Calculated properties

Compound; Space group; Theory; Result
Al2Ni9Zr; P4/mmm; r2SCAN meta-GGA; "unscreened plasma energy of the conduction electrons 2.82 eV; unscreened plasma energy (minimum over polarisation directions) 2.33 eV; lowest plasmon frequency 17.42 eV; plasmonic figure of merit −ε′/ε″ at 633 nm 0.34; solar-weighted absorptance of an optically thick sample 37 %; daylight transmittance of a 10 nm film 19 %"
MgIr6Al5; Immm; r2SCAN meta-GGA; "unscreened plasma energy of the conduction electrons 5.33 eV; solar-weighted absorptance of an optically thick sample 47 %; daylight transmittance of a 10 nm film 32 %; mean imaginary part of the interband dielectric function from 800 to 2500 nm 17"
Rh2UB2C; I4/mmm; r2SCAN meta-GGA; "unscreened plasma energy of the conduction electrons 2.98 eV; solar-weighted absorptance of an optically thick sample 44 %; daylight transmittance of a 10 nm film 20 %; mean imaginary part of the interband dielectric function from 800 to 2500 nm 34"
PdGe2; Cmce; r2SCAN meta-GGA; "unscreened plasma energy of the conduction electrons 5.07 eV; unscreened plasma energy (minimum over polarisation directions) 3.42 eV; lowest plasmon frequency 17.40 eV; solar-weighted absorptance of an optically thick sample 37 %; daylight transmittance of a 10 nm film 15 %; hyperbolic window width 0.00 eV"